First-principles data

r2SCAN+rVV10 run on monoclinic Na2PdP2O7 (C2/c) finished: volume of the conventional unit cell = 601.4 Å³, number of atoms in the cell = 48